{"compound": "CoCa4", "space_group": "Pm-3m", "method": "SCAN+rVV10", "density of states within about 0.2 eV of the Fermi level [states/eV per atom]": 0.698}
{"compound": "tau-AlMn", "system": "-1.6% equibiaxial strain in (110)", "method": "SCAN", "density of states within about 0.2 eV of the Fermi level [states/eV per atom]": 0.497, "mean Fermi velocity [10⁵ m/s]": 5.253, "spin polarisation near the Fermi level [%]": -46.82, "largest spin moment on one atom [μB]": 2.702, "energy relative to the unstrained cell [meV/atom]": 3.271, "mean in-plane stress, positive in tension [GPa]": -3.443, "experimental value": "unstrained AlMn (τ, P4/mmm): ordered moment = 1.94 μB (for Mn)"}
{"compound": "NiPtCo6", "space_group": "C2/m", "system": "uniaxial [100] strain of +2.4%, laterally clamped", "method": "PBEsol", "density of states within about 0.2 eV of the Fermi level [states/eV per atom]": 1.099, "spin polarisation near the Fermi level [%]": -71.10, "largest spin moment on one atom [μB]": 1.762, "energy relative to the unstrained cell [meV/atom]": 7.506, "uniaxial stress, positive in tension [GPa]": 8.579}
{"compound": "SnIn2AgAu2", "space_group": "P-4m2", "method": "HSE06", "density of states within about 0.2 eV of the Fermi level [states/eV per atom]": 0.273}
{"compound": "RuZr2Si2", "space_group": "Immm", "system": "uniaxially strained by -1% along [001]", "method": "r²SCAN", "density of states within about 0.2 eV of the Fermi level [states/eV per atom]": 0.519, "energy relative to the unstrained cell [meV/atom]": 1.507, "uniaxial stress, positive in tension [GPa]": -2.922}
{"compound": "TlSiO3", "space_group": "P-31m", "method": "MS-PBEl", "density of states within about 0.2 eV of the Fermi level [states/eV per atom]": 0.050}
{"compound": "TaV2Si6", "space_group": "C222", "method": "r²SCAN", "density of states within about 0.2 eV of the Fermi level [states/eV per atom]": 0.450}
{"compound": "AlCuNiTa", "space_group": "F-43m", "system": "lattice parameters set to TaIrCuAl values", "method": "r²SCAN", "density of states within about 0.2 eV of the Fermi level [states/eV per atom]": 0.461, "mean Fermi velocity [10⁵ m/s]": 4.547, "largest spin moment on one atom [μB]": 0.000}
{"compound": "CdSn2S3", "space_group": "I4/mmm", "method": "rVV10", "density of states within about 0.2 eV of the Fermi level [states/eV per atom]": 0.057, "elastic constant C11 [GPa]": 83.18, "elastic constant C12 [GPa]": 44.14, "elastic constant C13 [GPa]": 23.24, "elastic constant C33 [GPa]": 109.6, "elastic constant C44 [GPa]": -1.96}
{"compound": "PtWHf2", "space_group": "Fm-3m", "method": "PBEsol", "density of states within about 0.2 eV of the Fermi level [states/eV per atom]": 0.285, "mean Fermi velocity [10⁵ m/s]": 4.256, "shear modulus (Hill average) [GPa]": 86.57, "Young's modulus (Hill average) [GPa]": 226.9, "elastic constant C11 [GPa]": 309.7, "elastic constant C12 [GPa]": 144.4}
{"compound": "Pb4Au3CuLa2", "space_group": "P-4m2", "system": "lattice parameters set to La2CuAu3Sn4 values", "method": "r²SCAN", "remark": "doubtful", "density of states within about 0.2 eV of the Fermi level [states/eV per atom]": 0.327}
{"compound": "TiPt2Si6", "space_group": "P-3m1", "system": "on the lattice of TiNi2Si6", "method": "r²SCAN", "density of states within about 0.2 eV of the Fermi level [states/eV per atom]": 0.365}
{"compound": "Ga2SbB2As5", "space_group": "Imm2", "method": "r²SCAN", "density of states within about 0.2 eV of the Fermi level [states/eV per atom]": 0.053}
{"compound": "Al2AgRu2Ti", "space_group": "Cmmm", "method": "LAK", "density of states within about 0.2 eV of the Fermi level [states/eV per atom]": 0.513}
{"compound": "Y3PdNiCuSi3", "space_group": "P-6", "system": "-2.4% biaxial strain in the (0001) plane", "method": "LDA", "density of states within about 0.2 eV of the Fermi level [states/eV per atom]": 0.379}
{"compound": "V2NSb", "space_group": "P63/mmc", "method": "optB88-vdW", "density of states within about 0.2 eV of the Fermi level [states/eV per atom]": 1.102}